Simulation summary

formula; symmetry; case; method; result
SnAl2Sc; I4/mmm; -; r2SCAN; "ΔE_hull 96 meV/atom; cohesive energy (E_coh) 3.96 eV/atom; total DOS at the Fermi energy 0.31 per eV per atom; band value of the electronic specific heat coefficient 2.92 mJ/(mol K²); theoretical density 4.68 g/cc; formation energy E_f calculated with spin–orbit coupling (SOC) -0.342 eV/atom"
CuCo2Ti3; P4/mmm; +3% biaxial strain in the (001) plane; PBEsol+DMFT; Sommerfeld coefficient γ 20.790 mJ/(mol K²)
Pt5Co4Fe; Pmmm; -; r2SCAN; "ΔE_hull 19 meV/atom; cohesive energy (E_coh) 5.38 eV/atom; total DOS at the Fermi energy 0.64 per eV per atom; band value of the electronic specific heat coefficient 15.1 mJ/(mol K²); theoretical density 15.61 g/cc; formation energy E_f calculated with spin–orbit coupling (SOC) -0.173 eV/atom"
InNi2Ho4Ge4; C2/m; -; r2SCAN; "ΔE_hull 0.0 meV/atom; total DOS at the Fermi energy 0.29 per eV per atom; band value of the electronic specific heat coefficient 7.4 mJ/(mol K²); theoretical density 9.20 g/cc"
Zr4C3O; Cmmm; -; r2SCAN; "ΔE_hull 6 meV/atom; cohesive energy (E_coh) 7.58 eV/atom; total DOS at the Fermi energy 0.22 per eV per atom; band value of the electronic specific heat coefficient 4.24 mJ/(mol K²); theoretical density 6.75 g/cc"
AlAg2PdSc4; R-3m; -; r2SCAN; "ΔE_hull 7 meV/atom; cohesive energy (E_coh) 4.18 eV/atom; total DOS at the Fermi energy 0.73 per eV per atom; band value of the electronic specific heat coefficient 13.76 mJ/(mol K²); theoretical density 5.68 g/cc"
SrMo2Si2C; P4/mmm; +3.6% shear strain between [100] and [001]; PBEsol+DMFT; Sommerfeld coefficient γ 8.856 mJ/(mol K²)
IrTi3Se6; R-3; -; r2SCAN; "ΔE_hull 96 meV/atom; cohesive energy (E_coh) 4.72 eV/atom; total DOS at the Fermi energy 0.56 per eV per atom; band value of the electronic specific heat coefficient 13.3 mJ/(mol K²); theoretical density 6.82 g/cc; formation energy E_f calculated with spin–orbit coupling (SOC) -1.080 eV/atom"
MgPd4; I4/m; -; r2SCAN; "ΔE_hull 1 meV/atom; cohesive energy (E_coh) 4.01 eV/atom; total DOS at the Fermi energy 0.99 per eV per atom; band value of the electronic specific heat coefficient 11.65 mJ/(mol K²); theoretical density 9.87 g/cc"
Ta6WFe5; Cmmm; -; r2SCAN; "ΔE_hull 68 meV/atom; cohesive energy (E_coh) 6.61 eV/atom; total DOS at the Fermi energy 0.67 per eV per atom; band value of the electronic specific heat coefficient 18.8 mJ/(mol K²); theoretical density 14.47 g/cc; formation energy E_f calculated with spin–orbit coupling (SOC) -0.037 eV/atom"
Ga2InSb3; Cc; -; r2SCAN+rVV10; "phonon contribution to the entropy (T = 50 K) 39.6 J/(mol K); phonon contribution to the entropy (T = 100 K) 97.2 J/(mol K); phonon contribution to the entropy (T = 200 K) 183.0 J/(mol K); phonon contribution to the entropy (T = 298 K) 238.8 J/(mol K); phonon contribution to the entropy (T = 600 K) 340.8 J/(mol K); phonon contribution to the entropy (T = 1000 K) 417.0 J/(mol K)"
Ag5MgSc4; P4/mmm; -; r2SCAN; "ΔE_hull 11 meV/atom; cohesive energy (E_coh) 3.47 eV/atom; total DOS at the Fermi energy 0.65 per eV per atom; band value of the electronic specific heat coefficient 15.3 mJ/(mol K²); theoretical density 6.30 g/cc"
GaAuCu2Se4; I-42m; -1% biaxial strain in the (100) plane; PBEsol+DMFT; Sommerfeld coefficient γ 14.656 mJ/(mol K²)
PuNiKSe3; P2_1/m; -; r2SCAN+rVV10; "ΔE_hull 63 meV/atom; cohesive energy (E_coh) 4.22 eV/atom; total DOS at the Fermi energy 0.64 per eV per atom; band value of the electronic specific heat coefficient 9.06 mJ/(mol K²); theoretical density 5.87 g/cc; formation energy E_f calculated with spin–orbit coupling (SOC) -1.284 eV/atom"
SnPtTi6; Pm-3; -; r2SCAN; "ΔE_hull 24 meV/atom; cohesive energy (E_coh) 5.13 eV/atom; total DOS at the Fermi energy 1.00 per eV per atom; band value of the electronic specific heat coefficient 18.80 mJ/(mol K²); theoretical density 7.44 g/cc; formation energy E_f calculated with spin–orbit coupling (SOC) -0.499 eV/atom"
Na2Co2CaBa3N2; Fmmm; -; PBEsol+DMFT; Sommerfeld coefficient γ 22.23 mJ/(mol K²)